Computed values

Calculations on the point defect Ge_Al (next to 4 As) in Ga5Al2P3As4 [No. 1] (site fraction 1/4) with HSE06 hybrid DFT (remark: doubtful: it includes the strain energy of another functional's geometry) yield a ΔE_sub of 2.22 eV.

With DFT (PBEsol), we obtain for Rb2LuBiS4 [No. 10] (pressurized to 4 GPa) a lowest optical phonon frequency at Γ (imaginary shown as negative) of 54.88 cm^-1.

With DSH, we obtain for ordered ZnS0.6Te0.4 [No. 5] (+1.5% strain applied along the [010] axis) a computed energy gap of 2.84 eV.

Calculations on BaCdOTe [No. 186] with DD-RSH-CAM with spin-orbit coupling yield a computed energy gap of 2.84 eV.